Computed values

MnCoW2O8 [P2] by CHGNet 0.3.0 (machine-learned potential) -> unit cell volume 142.3 Å³, number of atoms in the cell 12
Ag2Ge4As3P3 [P1] by SevenNet-0 (machine-learned potential) -> unit cell volume (12 atoms) 273.6 Å³, volume per atom 22.80 Å³